compound	symmetry	functional	permittivity at 633 nm (ε1)	permittivity at 633 nm (ε2)
tetragonal Pt1 Sn4 Sr2 Zn3	No. 115	r²SCAN	4.1	18
La4Ni	I4/m	r²SCAN	-7.7	25
Zr3Ti2Sn3	P63/mcm	r²SCAN	1.1	25
tetragonal Mg1 Sb4 Y2	No. 115	r2SCAN+rVV10	7.8	12